Computed values

monoclinic lithium iron fluoride LiFe2F6 (space group C2, monoclinic) by r2SCAN => volume of the conventional unit cell (Z = 6) 600.5 Å³
monoclinic hafnium niobium tantalum carbide HfNbTa2C4 (space group P2/m, monoclinic) by optB86b-vdW => volume of the conventional unit cell (8 atoms) 91.72 Å³
IrPd (space group Fddd) by r2SCAN => volume of the conventional unit cell (16 atoms) 230.5 Å³
Ga2NP (space group P3m1) by LDA => volume of the conventional unit cell 61.05 Å³, number of atoms in the cell 4
TaHfSe4 (space group P2/m) by PBE+D3(BJ) => volume of the conventional unit cell 134.2 Å³, number of formula units Z 1
monoclinic intermetallic AuAgSn4 (space group C2/m, monoclinic) by PBEsol => volume of the conventional unit cell 284.9 Å³, number of atoms in the cell 12
rhombohedral Y2S2Se (space group R-3m, rhombohedral) by PET-OMAD-S+D3(BJ) (machine-learned potential) => volume of the conventional unit cell (hexagonal axes) 363.7 Å³, number of atoms in the cell 15, volume per atom 24.25 Å³
Pb3ZrPtS7 (space group I4mm) by MACE-MPA-0 (machine-learned potential) => volume of the conventional unit cell 605.6 Å³, number of atoms in the cell 24